HSE06 predicts that NaGaTeO5 (C2/c, No. 15) has a theoretical Eg^dir of 3.70 eV, a theoretical band gap in the presence of spin-orbit coupling of 3.71 eV and a theoretical Eg^dir (with SOC) of 3.71 eV.
HSE06 predicts that KNbSi2O7 (P4bm, No. 100) has a theoretical Eg^dir of 5.31 eV and a theoretical band gap in the presence of spin-orbit coupling of 5.27 eV.
GW (G₀W₀@HSE06) predicts that Cd2Sn2As3P (C2, No. 5) has a theoretical Eg^dir of 0.59 eV, a QP weight at the VBM of 0.75, a quasi-particle pole strength at the conduction band bottom of 0.77, a theoretical band gap in the presence of spin-orbit coupling of 0.54 eV and a theoretical Eg^dir (with SOC) of 0.54 eV.
r2SCAN+rVV10 gives Rb3K2InI6 (C2/m, No. 12) a theoretical Eg^dir of 3.29 eV and a theoretical band gap in the presence of spin-orbit coupling of 3.21 eV.